Computed values

formula  space group  system  functional  remark  result
ordered In0.2Al0.8N(110) slab  Cmc2_1  -  DFT (r2SCAN)  -  surface energy per unit area 2.17 J m⁻²
ordered Co2Ge0.5Si0.5  Pbam  -  DFT (r2SCAN)  -  formation energy per atom -0.14 eV per atom
Bi2Se3 (0001) on rhombohedral GeTe (11-20)  -  -  r2SCAN+rVV10 with HSE06 band edges  -  valence band offset (Bi2Se3 relative to GeTe) -0.902 eV; conduction band offset (Bi2Se3 relative to GeTe) -1.39 eV
Fm-3m AcH2(110) on Pbam Ca2SnO4(010)  -  -  r2SCAN+rVV10 with HSE06 band edges  this method failed a lab check: a barrier's change between two metals on one substrate  electron injection barrier 0.97 eV; hole injection barrier 3.51 eV
MgZr2Zn6  P6/mmm  -  DFT (r2SCAN)  -  mean atoms-in-molecules (AIM) charge on Mg 1.57 e; mean atoms-in-molecules (AIM) charge on Zr 1.32 e; mean atoms-in-molecules (AIM) charge on Zn -0.70 e
YReNi4  F-43m  -  BEEF-vdW  -  electronic density of states near the Fermi level (within about 0.2 eV) 1.015 states/eV per atom; near-E_F spin polarization -39.21 %; largest atomic spin magnetic moment 1.704 Bohr magnetons
film of Na (110) on Ti2Se (100), coincidence cell 2  -  -  r2SCAN+rVV10  -  interface separation energy 1.03 J m⁻²; minimum atom–atom distance between film and substrate 2.89 angstrom; contact potential difference (CPD) -0.933 eV
PrCoGe  P4/nmm  -  DFT (r2SCAN)  4f moments left out  net magnetization 0.00 Bohr magnetons per atom
LaNiO3  R-3c  neutral La vacancy, La-rich  r2SCAN+U  -  unrelaxed defect formation energy 13.98 eV; ΔM_net -3 Bohr magnetons
Al3N2As  R32  -  HISS  -  calculated bandgap 3.00 eV
TlOsF6  R-3m  -  DFT (r2SCAN)  -  basal-plane hole effective mass 9.3 mₑ; hole effective mass along the c axis 46 mₑ
CaSiF6  Fm-3m  -  r2SCAN+D4  -  frequency of the lowest Γ-point optical mode (negative values denote imaginary frequencies) -41.38 cm-1; average high-frequency dielectric constant 1.787; n_avg (long-wavelength limit, mean over directions) 1.337; birefringence Δn (n_e − n_o) 0.000
MgTaN2  P4/mmm  -  DFT (r2SCAN)  -  DOS(E_F) 0.17 per eV per atom
V2MoNi  P4/mmm  -  DFT (r2SCAN)  -  μ_V 0.72 Bohr magnetons; μ_Mo -0.36 Bohr magnetons; μ_Ni 0.52 Bohr magnetons
spinel MnCr2O4  -  at T = 600 K  r2SCAN+U  -  phonon frequency below which 50% of the heat is carried for a grain size of 100 nm 111 cm-1; phonon frequency below which 90% of the heat is carried for a grain size of 100 nm 294 cm-1
Sr9Cu2Zn4O14  C2/m  electrons  HSE06 with spin–orbit coupling  -  Seebeck coefficient S at T = 600 K and doping concentration 1e+18 cm⁻³ -530 μV/K; Seebeck coefficient S at T = 600 K and doping concentration 1e+19 cm⁻³ -333 μV/K; Seebeck coefficient S at T = 600 K and doping concentration 1e+20 cm⁻³ -147 μV/K
La5MgTe8  I-4  -  r2SCAN+rVV10  -  average Bader volume per La atom 23.2 Å3; average Bader volume per Mg atom 8.3 Å3; average Bader volume per Te atom 40.2 Å3
CaZn2Sb2  P-3m1  holmium dopant on a calcium site (Ho_Ca)  hybrid DFT (HSE06)  further charges may be stable; 4f levels left out  (+1/0) donor level above the valence band 0.50 eV; (+1/0) donor level below the conduction band 0.00 eV
MnRh2O4  Fd-3m  at T = 300 K  r2SCAN+U  -  lattice thermal conductivity (k_L) 45 W/(m·K); isotopically pure lattice thermal conductivity 45 W/(m·K); lattice thermal conductivity of a polycrystal with 100 nm grains 19 W/(m·K); thermal diffusivity due to phonons 17 mm²/s; heat capacity at constant volume (C_v) 2.71 MJ/(m³ K); heat-capacity-weighted phonon–phonon linewidth in per cent of frequency 0.33
Sr2Zr7O16  R-3  electrons  r2SCAN with spin–orbit coupling  -  Seebeck coefficient S at T = 300 K and doping concentration 1e+18 cm⁻³ -746 μV/K; Seebeck coefficient S at T = 300 K and doping concentration 1e+19 cm⁻³ -548 μV/K; Seebeck coefficient S at T = 300 K and doping concentration 1e+20 cm⁻³ -349 μV/K; Seebeck coefficient S at T = 300 K and doping concentration 1e+21 cm⁻³ -153 μV/K
Cu (001)/Ta-terminated TaB2 (0001) (aluminium diboride structure)  -  -  r2SCAN+rVV10  -  work of interfacial separation per unit area 4.67 J m⁻²; work of adhesion (capped at twice the metal surface energy) 4.04 J m⁻²; Young–Dupré contact angle 0 degrees; interfacial separation 2.11 angstrom
Be2CuInS4  I-42m  using the Be2CuGaS4 cell parameters  DFT (r2SCAN)  -  mean NN distance 2.154 angstrom; mean distance d_avg of the 4 nearest atoms from the In site 2.406 angstrom
NiPd8In5  Amm2  -  WC  doubtful: it includes the strain energy of another functional's geometry  formation energy per atom -0.40 eV per atom
CoSeO3·2H2O  P2_1/c  -  r2SCAN+U  -  mean combined spin moment of each Co atom and the polarization it induces 3 Bohr magnetons